Simulation summary

According to DFT-r2SCAN, Sc8CuC4 in I4/m has a reflectance (450 nm) of 35 %, a reflectance (550 nm) of 35 %, a reflectance (633 nm) of 38 % and a reflectance (650 nm) of 38 %.

At the DFT-r2SCAN level, rhombohedral Rh₂ZnSn₄ in R3̄m, #166 shows a reflectance (450 nm) of 52 %, a reflectance (550 nm) of 50 %, a reflectance (633 nm) of 54 % and a reflectance (650 nm) of 55 %.